| Formula | Space group | lab value | Theory | Result |
|---|---|---|---|---|
| NpYGe₂O₈ | I4̄m2, #119 | - | r2SCAN | Np local moment 1.85 μB |
| Cs₂O | P4₂/mnm, #136 | Cs2O (R-3m): band gap 2.0 eV (n-type) | HSE06 | theoretical bandgap energy 1.09 eV |